1. PbSnC2 [P-4m2]: LDA conventional cell volume 68.24 Å³, number of atoms in the cell 4
2. CdHgSe2Te4Zn4 [P2]: PET-OMat-S (machine-learned potential) conventional cell volume 319.6 Å³, number of formula units Z 1, volume per atom 26.64 Å³
3. MnS [P63/mmc]: MACE-MPA-0 (machine-learned potential) conventional cell volume 67.76 Å³, number of formula units Z 2
4. AlNi12Si3 [P4/mmm]: r²SCAN conventional cell volume 168.5 Å³, number of formula units Z 1
5. SbSrY [I4/mmm]: r²SCAN conventional cell volume 403.1 Å³, number of formula units Z 4
6. GeLaRh [P21/c]: r²SCAN conventional cell volume (Z = 4) 262.6 Å³, volume per atom 21.88 Å³
7. Al6P3SbAs2 [Cm]: GFN1-xTB (tight binding) conventional cell volume (Z = 2) 525.8 Å³
8. AgBr2CsI [I4/mmm]: PBEsol+D3(BJ) (remark: doubtful) conventional cell volume 629.3 Å³, number of formula units Z 4
9. Li6SrZn4 [P-6m2]: GGA-PBEsol conventional cell volume (Z = 1) 207.4 Å³
10. As2BiIn4N [P3m1]: r²SCAN conventional cell volume 216.7 Å³, number of formula units Z 1, volume per atom 27.09 Å³
11. Co4Hf2Si3Ge [Amm2]: GGA-PBEsol conventional cell volume 264.6 Å³, number of formula units Z 2, volume per atom 13.23 Å³
12. BaCdO5Pu [C2/c]: r²SCAN+U conventional cell volume (32 atoms) 565.8 Å³